First-principles data

C17H11BrN2 (P-1) was studied in r2SCAN+rVV10, where its average volume of carbon atoms by Bader partitioning equals 10.6 Å³, its average volume of hydrogen atoms by Bader partitioning equals 6.5 Å³, its average volume of nitrogen atoms by Bader partitioning equals 13.3 Å³ and its average volume of bromine atoms by Bader partitioning equals 33.2 Å³.

hedyphane (Ca2Pb3(AsO4)3Cl) was studied in DFT-r2SCAN, where its average volume of calcium atoms by Bader partitioning equals 12.1 Å³, its average volume of lead atoms by Bader partitioning equals 21.8 Å³, its average volume of arsenic atoms by Bader partitioning equals 7.8 Å³, its average volume of oxygen atoms by Bader partitioning equals 15.2 Å³ and its average volume of chlorine atoms by Bader partitioning equals 26.1 Å³.

Within DFT-r2SCAN, lanthanum(III) phosphate (Pnma) is found to have an average volume of lanthanum atoms by Bader partitioning of 18.2 Å³, an average volume of phosphorus atoms by Bader partitioning of 2.8 Å³ and an average volume of oxygen atoms by Bader partitioning of 16.3 Å³.

Within DFT-r2SCAN, Nd3NiGaSe7 (P63) is found to have an average volume of neodymium atoms by Bader partitioning of 19.8 Å³, an average volume of nickel atoms by Bader partitioning of 11.9 Å³, an average volume of gallium atoms by Bader partitioning of 13.4 Å³ and an average volume of selenium atoms by Bader partitioning of 30.4 Å³.

Within DFT-r2SCAN, La3Ag5 (Fdd2) is found to have an average volume of lanthanum atoms by Bader partitioning of 24.7 Å³ and an average volume of silver atoms by Bader partitioning of 26.4 Å³.

Li3Hg (Fm-3m) was studied in DFT-r2SCAN, where its average volume of lithium atoms by Bader partitioning equals 4.0 Å³ and its average volume of mercury atoms by Bader partitioning equals 56.8 Å³.

Ta4V2Ge3C3 (C2/c) was studied in DFT-r2SCAN, where its average volume of tantalum atoms by Bader partitioning equals 12.8 Å³, its average volume of vanadium atoms by Bader partitioning equals 9.2 Å³, its average volume of germanium atoms by Bader partitioning equals 19.0 Å³ and its average volume of carbon atoms by Bader partitioning equals 11.3 Å³.

KTl2HoCl6 (R-3) was studied in r2SCAN+rVV10, where its average volume of potassium atoms by Bader partitioning equals 21.0 Å³, its average volume of thallium atoms by Bader partitioning equals 35.1 Å³, its average volume of holmium atoms by Bader partitioning equals 14.4 Å³ and its average volume of chlorine atoms by Bader partitioning equals 34.0 Å³.

C8H6Br4 (P-1) was studied in r2SCAN+rVV10, where its average volume of carbon atoms by Bader partitioning equals 9.8 Å³, its average volume of hydrogen atoms by Bader partitioning equals 6.0 Å³ and its average volume of bromine atoms by Bader partitioning equals 35.0 Å³.

Ca2ZnO3 (Immm) was studied in DFT-r2SCAN, where its average volume of calcium atoms by Bader partitioning equals 11.1 Å³, its average volume of zinc atoms by Bader partitioning equals 10.2 Å³ and its average volume of oxygen atoms by Bader partitioning equals 14.0 Å³.

Within DFT-r2SCAN, TlRhF4 (C2/c) is found to have an average volume of thallium atoms by Bader partitioning of 26.3 Å³, an average volume of rhodium atoms by Bader partitioning of 12.0 Å³ and an average volume of fluorine atoms by Bader partitioning of 12.7 Å³.

Within DFT-r2SCAN, WRh5Pt6 (Immm) is found to have an average volume of tungsten atoms by Bader partitioning of 12.2 Å³, an average volume of rhodium atoms by Bader partitioning of 13.7 Å³ and an average volume of platinum atoms by Bader partitioning of 15.8 Å³.

Within r2SCAN+U, MnPaTiO6 (C2/c) is found to have an average volume of manganese atoms by Bader partitioning of 9.2 Å³, an average volume of protactinium atoms by Bader partitioning of 15.7 Å³, an average volume of titanium atoms by Bader partitioning of 7.0 Å³ and an average volume of oxygen atoms by Bader partitioning of 12.9 Å³.

Ca5NpN5 (C2/m) was studied in DFT-r2SCAN, where its average volume of calcium atoms by Bader partitioning equals 13.4 Å³, its average volume of neptunium atoms by Bader partitioning equals 15.7 Å³ and its average volume of nitrogen atoms by Bader partitioning equals 17.2 Å³.

Li3U2PuS6 (C2/m) was studied in DFT-r2SCAN, where its average volume of lithium atoms by Bader partitioning equals 4.0 Å³, its average volume of uranium atoms by Bader partitioning equals 20.5 Å³, its average volume of plutonium atoms by Bader partitioning equals 20.6 Å³ and its average volume of sulfur atoms by Bader partitioning equals 30.5 Å³.

Within DFT-r2SCAN, Hf2TiNi2Pd2As4 (Pm) is found to have an average volume of hafnium atoms by Bader partitioning of 13.3 Å³, an average volume of titanium atoms by Bader partitioning of 10.6 Å³, an average volume of nickel atoms by Bader partitioning of 12.4 Å³, an average volume of palladium atoms by Bader partitioning of 18.2 Å³ and an average volume of arsenic atoms by Bader partitioning of 20.5 Å³.

Within r2SCAN+rVV10, Ba4BiAsI2 (P2/m) is found to have an average volume of barium atoms by Bader partitioning of 31.3 Å³, an average volume of bismuth atoms by Bader partitioning of 60.0 Å³, an average volume of arsenic atoms by Bader partitioning of 50.3 Å³ and an average volume of iodine atoms by Bader partitioning of 57.3 Å³.

Within DFT-r2SCAN, MgPd4Al3 (P4/mmm) is found to have an average volume of magnesium atoms by Bader partitioning of 5.1 Å³, an average volume of palladium atoms by Bader partitioning of 22.3 Å³ and an average volume of aluminum atoms by Bader partitioning of 7.2 Å³.

Within r2SCAN+rVV10, AgAuBr2 (C2/m) is found to have an average volume of silver atoms by Bader partitioning of 19.5 Å³, an average volume of gold atoms by Bader partitioning of 24.9 Å³ and an average volume of bromine atoms by Bader partitioning of 31.8 Å³.

Within DFT-r2SCAN, La2ScIr4Si3 (P-4m2) is found to have an average volume of lanthanum atoms by Bader partitioning of 19.9 Å³, an average volume of scandium atoms by Bader partitioning of 10.3 Å³, an average volume of iridium atoms by Bader partitioning of 23.6 Å³ and an average volume of silicon atoms by Bader partitioning of 13.2 Å³.

Within DFT-r2SCAN, Rh2In2Ga (Immm) is found to have an average volume of rhodium atoms by Bader partitioning of 19.1 Å³, an average volume of indium atoms by Bader partitioning of 18.0 Å³ and an average volume of gallium atoms by Bader partitioning of 13.6 Å³.

La4Ni3Pb4 (R3) was studied in DFT-r2SCAN, where its average volume of lanthanum atoms by Bader partitioning equals 25.8 Å³, its average volume of nickel atoms by Bader partitioning equals 18.8 Å³ and its average volume of lead atoms by Bader partitioning equals 33.0 Å³.

Within DFT-r2SCAN, CsK2InO3 (C2/m) is found to have an average volume of cesium atoms by Bader partitioning of 34.4 Å³, an average volume of potassium atoms by Bader partitioning of 21.0 Å³, an average volume of indium atoms by Bader partitioning of 16.6 Å³ and an average volume of oxygen atoms by Bader partitioning of 19.9 Å³.

ZnVMoO4 (C2/c) was studied in r2SCAN+U, where its average volume of zinc atoms by Bader partitioning equals 10.9 Å³, its average volume of vanadium atoms by Bader partitioning equals 7.9 Å³, its average volume of molybdenum atoms by Bader partitioning equals 11.9 Å³ and its average volume of oxygen atoms by Bader partitioning equals 12.1 Å³.

Within DFT-r2SCAN, Dy6CrSi2S14 (P1) is found to have an average volume of dysprosium atoms by Bader partitioning of 15.6 Å³, an average volume of chromium atoms by Bader partitioning of 10.8 Å³, an average volume of silicon atoms by Bader partitioning of 5.3 Å³ and an average volume of sulfur atoms by Bader partitioning of 25.6 Å³.

BaZnOSe (P63mc) was studied in DFT-r2SCAN, where its average volume of barium atoms by Bader partitioning equals 26.3 Å³, its average volume of zinc atoms by Bader partitioning equals 14.6 Å³, its average volume of oxygen atoms by Bader partitioning equals 17.4 Å³ and its average volume of selenium atoms by Bader partitioning equals 33.9 Å³.

Within DFT-r2SCAN, NbNiRu (Amm2) is found to have an average volume of niobium atoms by Bader partitioning of 12.8 Å³, an average volume of nickel atoms by Bader partitioning of 12.5 Å³ and an average volume of ruthenium atoms by Bader partitioning of 16.4 Å³.

Within DFT-r2SCAN, TaRh6Zn5 (Cmmm) is found to have an average volume of tantalum atoms by Bader partitioning of 12.0 Å³, an average volume of rhodium atoms by Bader partitioning of 16.5 Å³ and an average volume of zinc atoms by Bader partitioning of 10.7 Å³.

Zr4FeRh (I422) was studied in DFT-r2SCAN, where its average volume of zirconium atoms by Bader partitioning equals 18.5 Å³, its average volume of iron atoms by Bader partitioning equals 19.3 Å³ and its average volume of rhodium atoms by Bader partitioning equals 23.7 Å³.

Within DFT-r2SCAN, ScMo2 (P63/mmc) is found to have an average volume of scandium atoms by Bader partitioning of 11.4 Å³ and an average volume of molybdenum atoms by Bader partitioning of 21.4 Å³.

Within DFT-r2SCAN, ReO2 (Pbcn) is found to have an average volume of rhenium atoms by Bader partitioning of 10.4 Å³ and an average volume of oxygen atoms by Bader partitioning of 10.4 Å³.

Ca2Mg5Ag4 (Fmmm) was studied in DFT-r2SCAN, where its average volume of calcium atoms by Bader partitioning equals 16.9 Å³, its average volume of magnesium atoms by Bader partitioning equals 10.9 Å³ and its average volume of silver atoms by Bader partitioning equals 42.6 Å³.